Computed values

| formula | symmetry | system | method | remark | result |
|---|---|---|---|---|---|
| Sr4Cu2O7 | P21/c | holes | r2SCAN + spin-orbit coupling | The undoped crystal's own electrons and holes change the coefficient by 10 μV/K or more up to 10¹⁹ per cm³ at 900 K, and the second set's often at heavier doping and lower temperature too. Those values hang on the gap, and on giving electrons and holes the same relaxation time. r2SCAN usually makes a gap too narrow | S at carrier concentration 1e+18 cm⁻³ and T = 300 K 603 μV/K; S at carrier concentration 1e+19 cm⁻³ and T = 300 K 406 μV/K; S at carrier concentration 1e+20 cm⁻³ and T = 300 K 218 μV/K |
| Ge2SiO6 | C2/c | mobile holes (h⁺) | r2SCAN + spin-orbit coupling | - | S at carrier concentration 1e+18 cm⁻³ and T = 300 K 764 μV/K; S at carrier concentration 1e+19 cm⁻³ and T = 300 K 565 μV/K; S at carrier concentration 1e+20 cm⁻³ and T = 300 K 367 μV/K; S at carrier concentration 1e+21 cm⁻³ and T = 300 K 172 μV/K |
| NaSCN | Pnma | mobile electrons | HSE06 + spin-orbit coupling | - | S at carrier concentration 1e+18 cm⁻³ and T = 300 K -646 μV/K; S at carrier concentration 1e+19 cm⁻³ and T = 300 K -449 μV/K; S at carrier concentration 1e+20 cm⁻³ and T = 300 K -258 μV/K; S at carrier concentration 1e+21 cm⁻³ and T = 300 K -100 μV/K |
| Ag2ZnSiO4 | I-4 | mobile holes (h⁺) | HSE06 + spin-orbit coupling | - | S at carrier concentration 1e+18 cm⁻³ and T = 300 K 765 μV/K; S at carrier concentration 1e+19 cm⁻³ and T = 300 K 567 μV/K; S at carrier concentration 1e+20 cm⁻³ and T = 300 K 370 μV/K; S at carrier concentration 1e+21 cm⁻³ and T = 300 K 183 μV/K |
| Zn3(AsO4)2·8H2O | C2/m | holes | r2SCAN + spin-orbit coupling | The holes are so heavy that they may hop rather than move in bands, which the calculation assumes | S at carrier concentration 1e+18 cm⁻³ and T = 300 K 722 μV/K; S at carrier concentration 1e+19 cm⁻³ and T = 300 K 524 μV/K; S at carrier concentration 1e+20 cm⁻³ and T = 300 K 326 μV/K; S at carrier concentration 1e+21 cm⁻³ and T = 300 K 132 μV/K |
| WO3 | Pbcm | mobile holes (h⁺) | HSE06 + spin-orbit coupling | - | S at carrier concentration 1e+18 cm⁻³ and T = 300 K 700 μV/K; S at carrier concentration 1e+19 cm⁻³ and T = 300 K 502 μV/K; S at carrier concentration 1e+20 cm⁻³ and T = 300 K 306 μV/K; S at carrier concentration 1e+21 cm⁻³ and T = 300 K 125 μV/K |
| La6BO6N3 | Cmcm | mobile holes (h⁺) | HSE06 + spin-orbit coupling | - | S at carrier concentration 1e+18 cm⁻³ and T = 300 K 672 μV/K; S at carrier concentration 1e+19 cm⁻³ and T = 300 K 474 μV/K; S at carrier concentration 1e+20 cm⁻³ and T = 300 K 276 μV/K; S at carrier concentration 1e+21 cm⁻³ and T = 300 K 71 μV/K |
| CaBiCuS3 | P2_1/m | mobile holes (h⁺) | r2SCAN + spin-orbit coupling | The undoped crystal's own electrons and holes change the coefficient by 10 μV/K or more up to 10¹⁹ per cm³ at 600 K and up to 10²⁰ at 900 K, and the second set's often at heavier doping and lower temperature too. Those values, of which some even have their sign reversed, hang on the gap, and on giving electrons and holes the same relaxation time. r2SCAN usually makes a gap too narrow. HSE06 gives these bands a gap of 1.22 eV | S at carrier concentration 1e+18 cm⁻³ and T = 300 K 651 μV/K; S at carrier concentration 1e+19 cm⁻³ and T = 300 K 453 μV/K; S at carrier concentration 1e+20 cm⁻³ and T = 300 K 251 μV/K; S at carrier concentration 1e+21 cm⁻³ and T = 300 K 29 μV/K |
| Ag2O3 | Fdd2 | mobile holes (h⁺) | r2SCAN + spin-orbit coupling | The undoped crystal's own electrons and holes change the coefficient by 10 μV/K or more up to 10¹⁹ per cm³ at 600 K and up to 10²⁰ at 900 K, and the second set's often at heavier doping and lower temperature too. Those values, of which some even have their sign reversed, hang on the gap, and on giving electrons and holes the same relaxation time. r2SCAN usually makes a gap too narrow. HSE06 gives these bands a gap of 1.71 eV | S at carrier concentration 1e+18 cm⁻³ and T = 300 K 732 μV/K; S at carrier concentration 1e+19 cm⁻³ and T = 300 K 534 μV/K; S at carrier concentration 1e+20 cm⁻³ and T = 300 K 338 μV/K; S at carrier concentration 1e+21 cm⁻³ and T = 300 K 160 μV/K |
| PbSb2O6-type SrSb2O6 | - | mobile holes (h⁺) | r2SCAN + spin-orbit coupling | The holes are so heavy that they may hop rather than move in bands, which the calculation assumes | S at carrier concentration 1e+18 cm⁻³ and T = 300 K 769 μV/K; S at carrier concentration 1e+19 cm⁻³ and T = 300 K 571 μV/K; S at carrier concentration 1e+20 cm⁻³ and T = 300 K 373 μV/K; S at carrier concentration 1e+21 cm⁻³ and T = 300 K 184 μV/K |
| ordered In0.5Al0.5Te | I4/mcm | mobile electrons | r2SCAN + spin-orbit coupling | The undoped crystal's own electrons and holes change the coefficient by 10 μV/K or more up to 10¹⁹ per cm³ at 300 K, up to 10¹⁹ at 600 K and up to 10²⁰ at 900 K, and the second set's often at heavier doping and lower temperature too. Those values, of which some even have their sign reversed, hang on the gap, and on giving electrons and holes the same relaxation time. r2SCAN usually makes a gap too narrow. HSE06 gives these bands a gap of 0.18 eV | S at carrier concentration 1e+18 cm⁻³ and T = 300 K 31 μV/K; S at carrier concentration 1e+19 cm⁻³ and T = 300 K -150 μV/K; S at carrier concentration 1e+20 cm⁻³ and T = 300 K -71 μV/K |
| CoGeS | P2_1/c | mobile electrons | HSE06 + spin-orbit coupling | - | S at carrier concentration 1e+18 cm⁻³ and T = 300 K -668 μV/K; S at carrier concentration 1e+19 cm⁻³ and T = 300 K -474 μV/K; S at carrier concentration 1e+20 cm⁻³ and T = 300 K -278 μV/K; S at carrier concentration 1e+21 cm⁻³ and T = 300 K -99 μV/K |
| BaSn2F6 | C2/c | mobile holes (h⁺) | HSE06 + spin-orbit coupling | - | S at carrier concentration 1e+18 cm⁻³ and T = 300 K 682 μV/K; S at carrier concentration 1e+19 cm⁻³ and T = 300 K 484 μV/K; S at carrier concentration 1e+20 cm⁻³ and T = 300 K 287 μV/K; S at carrier concentration 1e+21 cm⁻³ and T = 300 K 107 μV/K |
| HfSn2F8 | C2/m | holes | r2SCAN + spin-orbit coupling | - | S at carrier concentration 1e+18 cm⁻³ and T = 300 K 584 μV/K; S at carrier concentration 1e+19 cm⁻³ and T = 300 K 387 μV/K; S at carrier concentration 1e+20 cm⁻³ and T = 300 K 200 μV/K; S at carrier concentration 1e+21 cm⁻³ and T = 300 K 83 μV/K |
| Gd2S3-type Y2O3 | Pnma | mobile holes (h⁺) | HSE06 + spin-orbit coupling | - | S at carrier concentration 1e+18 cm⁻³ and T = 300 K 712 μV/K; S at carrier concentration 1e+19 cm⁻³ and T = 300 K 515 μV/K; S at carrier concentration 1e+20 cm⁻³ and T = 300 K 321 μV/K; S at carrier concentration 1e+21 cm⁻³ and T = 300 K 145 μV/K |
| Zn2Al2S5 | P2_1 | mobile holes (h⁺) | HSE06 + spin-orbit coupling | - | S at carrier concentration 1e+18 cm⁻³ and T = 300 K 580 μV/K; S at carrier concentration 1e+19 cm⁻³ and T = 300 K 383 μV/K; S at carrier concentration 1e+20 cm⁻³ and T = 300 K 198 μV/K; S at carrier concentration 1e+21 cm⁻³ and T = 300 K 73 μV/K |
| AgPF6 | Fm-3m | mobile holes (h⁺) | r2SCAN + spin-orbit coupling | The holes are so heavy that they may hop rather than move in bands, which the calculation assumes | S at carrier concentration 1e+18 cm⁻³ and T = 300 K 837 μV/K; S at carrier concentration 1e+19 cm⁻³ and T = 300 K 638 μV/K; S at carrier concentration 1e+20 cm⁻³ and T = 300 K 440 μV/K; S at carrier concentration 1e+21 cm⁻³ and T = 300 K 239 μV/K |
| InSbSe | Cm | electrons | HSE06 + spin-orbit coupling | - | S at carrier concentration 1e+18 cm⁻³ and T = 300 K -329 μV/K; S at carrier concentration 1e+19 cm⁻³ and T = 300 K -147 μV/K; S at carrier concentration 1e+20 cm⁻³ and T = 300 K -46 μV/K |
| Cd4OS3 | Pmn2_1 | mobile holes (h⁺) | HSE06 + spin-orbit coupling | - | S at carrier concentration 1e+18 cm⁻³ and T = 300 K 537 μV/K; S at carrier concentration 1e+19 cm⁻³ and T = 300 K 343 μV/K; S at carrier concentration 1e+20 cm⁻³ and T = 300 K 179 μV/K; S at carrier concentration 1e+21 cm⁻³ and T = 300 K 81 μV/K |
| Sr3InRhO6 | R-3c | mobile holes (h⁺) | r2SCAN + spin-orbit coupling | - | S at carrier concentration 1e+18 cm⁻³ and T = 300 K 746 μV/K; S at carrier concentration 1e+19 cm⁻³ and T = 300 K 548 μV/K; S at carrier concentration 1e+20 cm⁻³ and T = 300 K 350 μV/K; S at carrier concentration 1e+21 cm⁻³ and T = 300 K 154 μV/K |
| Sr2Al2GeO7 | P2_1 | mobile electrons | HSE06 + spin-orbit coupling | - | S at carrier concentration 1e+18 cm⁻³ and T = 300 K -386 μV/K; S at carrier concentration 1e+19 cm⁻³ and T = 300 K -197 μV/K; S at carrier concentration 1e+20 cm⁻³ and T = 300 K -61 μV/K |
| K2AgP | Cmcm | mobile holes (h⁺) | HSE06 + spin-orbit coupling | - | S at carrier concentration 1e+18 cm⁻³ and T = 300 K 641 μV/K; S at carrier concentration 1e+19 cm⁻³ and T = 300 K 444 μV/K; S at carrier concentration 1e+20 cm⁻³ and T = 300 K 261 μV/K; S at carrier concentration 1e+21 cm⁻³ and T = 300 K 122 μV/K |
| NaLi2AsO4 | Pmn2_1 | mobile holes (h⁺) | HSE06 + spin-orbit coupling | The holes are so heavy that they may hop rather than move in bands, which the calculation assumes | S at carrier concentration 1e+18 cm⁻³ and T = 300 K 732 μV/K; S at carrier concentration 1e+19 cm⁻³ and T = 300 K 534 μV/K; S at carrier concentration 1e+20 cm⁻³ and T = 300 K 341 μV/K; S at carrier concentration 1e+21 cm⁻³ and T = 300 K 172 μV/K |
| AgBi(SO4)2 | R-3 | electrons | HSE06 + spin-orbit coupling | - | S at carrier concentration 1e+18 cm⁻³ and T = 300 K -570 μV/K; S at carrier concentration 1e+19 cm⁻³ and T = 300 K -373 μV/K; S at carrier concentration 1e+20 cm⁻³ and T = 300 K -188 μV/K; S at carrier concentration 1e+21 cm⁻³ and T = 300 K -56 μV/K |
| ordered Sn0.2Ge0.8Te0.8Se0.2 | R3m | mobile electrons | r2SCAN + spin-orbit coupling | The undoped crystal's own electrons and holes change the coefficient by 10 μV/K or more up to 10¹⁸ per cm³ at 600 K and up to 10¹⁹ at 900 K, and the second set's often at heavier doping and lower temperature too. Those values hang on the gap, and on giving electrons and holes the same relaxation time. r2SCAN usually makes a gap too narrow. HSE06 gives these bands a gap of 0.61 eV | S at carrier concentration 1e+18 cm⁻³ and T = 300 K -416 μV/K; S at carrier concentration 1e+19 cm⁻³ and T = 300 K -227 μV/K; S at carrier concentration 1e+20 cm⁻³ and T = 300 K -99 μV/K; S at carrier concentration 1e+21 cm⁻³ and T = 300 K -56 μV/K |
| ordered ZrSe0.5S1.5 | C2/m | mobile electrons | HSE06 + spin-orbit coupling | - | S at carrier concentration 1e+18 cm⁻³ and T = 300 K -525 μV/K; S at carrier concentration 1e+19 cm⁻³ and T = 300 K -330 μV/K; S at carrier concentration 1e+20 cm⁻³ and T = 300 K -157 μV/K; S at carrier concentration 1e+21 cm⁻³ and T = 300 K -41 μV/K |
| PbZnF6 | R-3 | mobile holes (h⁺) | HSE06 + spin-orbit coupling | - | S at carrier concentration 1e+18 cm⁻³ and T = 300 K 760 μV/K; S at carrier concentration 1e+19 cm⁻³ and T = 300 K 561 μV/K; S at carrier concentration 1e+20 cm⁻³ and T = 300 K 363 μV/K; S at carrier concentration 1e+21 cm⁻³ and T = 300 K 165 μV/K |
| orthorhombic Sc2Mo3O12 | - | mobile holes (h⁺) | r2SCAN + spin-orbit coupling | The holes are so heavy that they may hop rather than move in bands, which the calculation assumes | S at carrier concentration 1e+18 cm⁻³ and T = 300 K 713 μV/K; S at carrier concentration 1e+19 cm⁻³ and T = 300 K 515 μV/K; S at carrier concentration 1e+20 cm⁻³ and T = 300 K 318 μV/K; S at carrier concentration 1e+21 cm⁻³ and T = 300 K 132 μV/K |
| GeB3 | Imma | mobile electrons | r2SCAN + spin-orbit coupling | - | S at carrier concentration 1e+18 cm⁻³ and T = 300 K -543 μV/K; S at carrier concentration 1e+19 cm⁻³ and T = 300 K -346 μV/K; S at carrier concentration 1e+20 cm⁻³ and T = 300 K -160 μV/K; S at carrier concentration 1e+21 cm⁻³ and T = 300 K -31 μV/K |
| Na3BiO4 | P2/c | mobile holes (h⁺) | HSE06 + spin-orbit coupling | - | S at carrier concentration 1e+18 cm⁻³ and T = 300 K 662 μV/K; S at carrier concentration 1e+19 cm⁻³ and T = 300 K 463 μV/K; S at carrier concentration 1e+20 cm⁻³ and T = 300 K 268 μV/K |
| Ba2InAlO5 | P63/mmc | electrons | HSE06 + spin-orbit coupling | - | S at carrier concentration 1e+18 cm⁻³ and T = 300 K -392 μV/K; S at carrier concentration 1e+19 cm⁻³ and T = 300 K -204 μV/K; S at carrier concentration 1e+20 cm⁻³ and T = 300 K -65 μV/K |
| Bi3W2SbO12 | P1 | mobile holes (h⁺) | r2SCAN + spin-orbit coupling | - | S at carrier concentration 1e+18 cm⁻³ and T = 300 K 666 μV/K; S at carrier concentration 1e+19 cm⁻³ and T = 300 K 468 μV/K; S at carrier concentration 1e+20 cm⁻³ and T = 300 K 271 μV/K; S at carrier concentration 1e+21 cm⁻³ and T = 300 K 86 μV/K |